DFT results

compound, space group, method, remark, unit-cell volume [Å³], number of atoms in the cell, volume per atom [Å³]
tetragonal CuAl, "P4/mmm, #123", HSE06 hybrid DFT, doubtful: this method may have relaxed the cell to another structure than the given one, 26.95, 2, 13.47